| formula | theory | remark | result |
|---|---|---|---|
| glassy (Ta2O5)0.508(SiO2)0.387(La2O3)0.105 | r2SCAN+rVV10 | a learned potential made the glass; this method failed its lab check; its conductivities tend to be low | kAF (T = 600 K) 0.753 W/mK |
| glassy As18S82 (at.%) | r2SCAN+rVV10 | a learned potential made the glass; this method failed its lab check; its conductivities tend to be low | kAF (T = 100 K) 0.137 W/mK; kAF (T = 150 K) 0.147 W/mK; kAF (T = 200 K) 0.151 W/mK; kAF (T = 250 K) 0.154 W/mK; kAF (T = 400 K) 0.157 W/mK; kAF (T = 500 K) 0.158 W/mK |
| glassy (Ta2O5)0.602(Al2O3)0.25(TiO2)0.148 | r2SCAN+rVV10 | a learned potential made the glass; this method failed its lab check; its conductivities tend to be low | kAF (T = 100 K) 0.350 W/mK; kAF (T = 150 K) 0.486 W/mK; kAF (T = 200 K) 0.588 W/mK; kAF (T = 250 K) 0.665 W/mK; kAF (T = 400 K) 0.801 W/mK; kAF (T = 500 K) 0.847 W/mK |
| glassy Si39Sb19Te11Se31 (at.%) | r2SCAN+rVV10 | a learned potential made the glass; this method failed its lab check; its conductivities tend to be low | kAF (T = 100 K) 0.134 W/mK; kAF (T = 150 K) 0.145 W/mK; kAF (T = 200 K) 0.150 W/mK; kAF (T = 250 K) 0.153 W/mK; kAF (T = 400 K) 0.157 W/mK; kAF (T = 500 K) 0.158 W/mK |
| glassy N40Si60 (2.467 g/cc) | r2SCAN+rVV10 | a learned potential made the glass; this method failed its lab check; its conductivities tend to be low | kAF (T = 600 K) 1.06 W/mK |
| glassy (In2O3)0.307(SnO2)0.405(SiO2)0.288 | r2SCAN+rVV10 | a learned potential made the glass; this method failed its lab check; its conductivities tend to be low | kAF (T = 100 K) 0.395 W/mK; kAF (T = 150 K) 0.509 W/mK; kAF (T = 200 K) 0.585 W/mK; kAF (T = 250 K) 0.638 W/mK; kAF (T = 400 K) 0.721 W/mK; kAF (T = 500 K) 0.747 W/mK |
| glassy Si63C23H14 (2.222 g/cc) | r2SCAN+rVV10 | a learned potential made the glass; this method failed its lab check; its conductivities tend to be low | kAF (T = 600 K) 0.744 W/mK |
| glassy (SiO2)0.718(B2O3)0.16(P2O5)0.064(Li2O)0.058 | r2SCAN+rVV10 | a learned potential made the glass; the cells have voids; this method failed its lab check; its conductivities tend to be low | kAF (T = 100 K) 0.412 W/mK; kAF (T = 150 K) 0.560 W/mK; kAF (T = 200 K) 0.666 W/mK; kAF (T = 250 K) 0.745 W/mK; kAF (T = 400 K) 0.892 W/mK; kAF (T = 500 K) 0.948 W/mK |
| glassy Al0.5Ba0.24Hf0.18La0.08O1.033N0.291 | r2SCAN+rVV10 | a learned potential made the glass; this method failed its lab check; its conductivities tend to be low | kAF (T = 600 K) 0.725 W/mK |
| glassy In2O3–SnO2 (62.6 mol% In2O3, 37.4 mol% SnO2) | r2SCAN+rVV10 | a learned potential made the glass; this method failed its lab check; its conductivities tend to be low | kAF (T = 100 K) 0.435 W/mK; kAF (T = 150 K) 0.569 W/mK; kAF (T = 200 K) 0.663 W/mK; kAF (T = 250 K) 0.728 W/mK; kAF (T = 400 K) 0.826 W/mK; kAF (T = 500 K) 0.855 W/mK |
| glassy In2O3–ZnO–SnO2 (43.9 mol% In2O3, 40.3 mol% ZnO, 15.8 mol% SnO2) | r2SCAN+rVV10 | a learned potential made the glass; this method failed its lab check; its conductivities tend to be low | kAF (T = 100 K) 0.455 W/mK; kAF (T = 150 K) 0.594 W/mK; kAF (T = 200 K) 0.689 W/mK; kAF (T = 250 K) 0.753 W/mK; kAF (T = 400 K) 0.849 W/mK; kAF (T = 500 K) 0.876 W/mK |
| glassy Zr0.47Al0.31Hf0.11Y0.11O1.486N0.203 | r2SCAN+rVV10 | a learned potential made the glass; this method failed its lab check; its conductivities tend to be low | kAF (T = 100 K) 0.459 W/mK; kAF (T = 150 K) 0.659 W/mK; kAF (T = 200 K) 0.807 W/mK; kAF (T = 250 K) 0.915 W/mK; kAF (T = 400 K) 1.09 W/mK; kAF (T = 500 K) 1.14 W/mK |
| glassy (HfO2)0.974(Nb2O5)0.026 | r2SCAN+rVV10 | a learned potential made the glass; this method failed its lab check; its conductivities tend to be low | kAF (T = 100 K) 0.425 W/mK; kAF (T = 150 K) 0.593 W/mK; kAF (T = 200 K) 0.722 W/mK; kAF (T = 250 K) 0.818 W/mK; kAF (T = 400 K) 0.974 W/mK; kAF (T = 500 K) 1.02 W/mK |
| glassy (TiO2)0.471(HfO2)0.325(WO3)0.157(Ta2O5)0.047 | r2SCAN+rVV10 | a learned potential made the glass; this method failed its lab check; its conductivities tend to be low | kAF (T = 100 K) 0.383 W/mK; kAF (T = 150 K) 0.536 W/mK; kAF (T = 200 K) 0.650 W/mK; kAF (T = 250 K) 0.735 W/mK; kAF (T = 400 K) 0.881 W/mK; kAF (T = 500 K) 0.929 W/mK |
| glassy Ge37Te56Se7 (at.%) | r2SCAN+rVV10 | a learned potential made the glass; this method failed its lab check; its conductivities tend to be low | kAF (T = 100 K) 0.130 W/mK; kAF (T = 150 K) 0.135 W/mK; kAF (T = 200 K) 0.137 W/mK; kAF (T = 250 K) 0.138 W/mK; kAF (T = 400 K) 0.139 W/mK; kAF (T = 500 K) 0.139 W/mK |
| glassy Si74N17H9 (2.413 g/cc) | r2SCAN+rVV10 | a learned potential made the glass; this method failed its lab check; its conductivities tend to be low | kAF (T = 600 K) 0.788 W/mK |
| glassy Si95H5 (2.381 g/cc) | r2SCAN+rVV10 | a learned potential made the glass; this method failed its lab check; its conductivities tend to be low | kAF (T = 600 K) 0.836 W/mK |
| glassy (PbO)0.387(La2O3)0.075(TeO2)0.538 | r2SCAN+rVV10 | a learned potential made the glass; this method failed its lab check; its conductivities tend to be low | kAF (T = 600 K) 0.430 W/mK |
| glassy (Ta2O5)0.724(HfO2)0.276 | r2SCAN+rVV10 | a learned potential made the glass; this method failed its lab check; its conductivities tend to be low | kAF (T = 600 K) 0.830 W/mK |
| Y₂O₃-doped ZrO₂ glass (6.4 mol% Y₂O₃) | r2SCAN+rVV10 | a learned potential made the glass; this method failed its lab check; its conductivities tend to be low | kAF (T = 100 K) 0.516 W/mK; kAF (T = 150 K) 0.740 W/mK; kAF (T = 200 K) 0.897 W/mK; kAF (T = 250 K) 1.00 W/mK; kAF (T = 400 K) 1.17 W/mK; kAF (T = 500 K) 1.22 W/mK |
| glassy In11Te89 (at.%) | r2SCAN+rVV10 | a learned potential made the glass; this method failed its lab check; its conductivities tend to be low | kAF (T = 600 K) 0.134 W/mK |
| glassy (HfO2)0.707(Y2O3)0.122(Nb2O5)0.098(ZrO2)0.073 | r2SCAN+rVV10 | a learned potential made the glass; this method failed its lab check; its conductivities tend to be low | kAF (T = 600 K) 1.02 W/mK |
| amorphous Zn53Ga39Sn8 oxide | r2SCAN+rVV10 | a learned potential made the glass; this method failed its lab check; its conductivities tend to be low | kAF (T = 600 K) 0.909 W/mK |
| glassy (Ta2O5)0.94(Al2O3)0.06 | r2SCAN+rVV10 | a learned potential made the glass; this method failed its lab check; its conductivities tend to be low | kAF (T = 600 K) 0.820 W/mK |